First-principles data

Q: What does r2SCAN+U+rVV10 give for Tl2BaMoCl8 (P2/m)?
A: The formation energy is -1.52 eV per atom.

Q: What does rVV10 give for Sn2GeS2Se4 (P3m1)?
A: The formation energy is -0.26 eV per atom.

Q: What does MACE-MPA-0 (machine-learned potential) give for the Pt-Rh-Cu compound PtRhCu6 (P4/mmm, #123)?
A: The formation energy is -0.06 eV per atom.

Task: estimate the r2SCAN+U result for strontium zirconium vanadium oxide (Sr2ZrVO6) (Pnma, #62).
Answer: formation energy -3.29 eV per atom